Computed values

Mn2Fe4Ni intermetallic in Imm2, No. 44 by DFT-PBEsol (remark: doubtful: it relaxed to a cell whose proportions differ from the given one's by over 8%) → unit cell volume 145.3 Å³, number of atoms in the cell 14, volume per atom 10.38 Å³
Na2Mn3AsO8 in R-3m, No. 166 by PBE+U → unit-cell volume (hexagonal axes) 499.4 Å³, number of atoms in the cell 42
ZnBe2Te3 (zinc beryllium telluride) in C2, No. 5 by r2SCAN+rVV10 → volume of the unit cell 580.6 Å³, number of formula units Z 4
Zr6MnRu3Al2O2 in P4mm, No. 99 by DFT-r2SCAN → cell volume (14 atoms) 219.7 Å³, volume per atom 15.69 Å³
KNb3O8 in P21/c by DFT-r2SCAN → cell volume V (48 atoms) 637.9 Å³, volume per atom 13.29 Å³
COS in R3m by rVV10 → unit cell volume (hexagonal axes) 181.8 Å³, number of atoms in the cell 9
CSi7 in R3m by GFN1-xTB (tight binding) → cell volume V (hexagonal axes) 462.7 Å³, number of atoms in the cell 24
MgZnSn intermetallic in P63/mmc, No. 194 by HSEsol → volume of the conventional unit cell 121.4 Å³, number of atoms in the cell 6
Zr2B2Bi in R-3m, No. 166 by rev-vdW-DF2 → cell volume V (hexagonal axes) 236.7 Å³, number of atoms in the cell 15, volume per atom 15.78 Å³
Ga3Al2BP6 in P3m1 by GFN1-xTB (tight binding) → unit cell volume 244.8 Å³, number of formula units Z 1
Sn2OFI in Cmme, No. 67 by DFT-PBEsol → unit-cell volume 428.8 Å³, number of atoms in the cell 20, volume per atom 21.44 Å³
Mg2SnS3 (magnesium tin sulfide) in P-3m1, No. 164 by r2SCAN+D3(BJ) → unit cell volume 118.1 Å³, number of formula units Z 1